- orthorhombic Sc₂S₃ [Fddd]: DFT-HSE06 net moment 0.00 μB per formula unit
- monoclinic BiIn₇V₈O₂₈ [C2]: DFT-r2SCAN (remark: the magnetic order is undecided) net moment 8.00 μB per formula unit
- orthorhombic Na₄NbAlAs₄ [I222]: DFT-r2SCAN net moment 0.00 μB per formula unit
- tetragonal Sc₂ZrTiO [P4/mmm]: DFT-r2SCAN net moment 0.00 μB per formula unit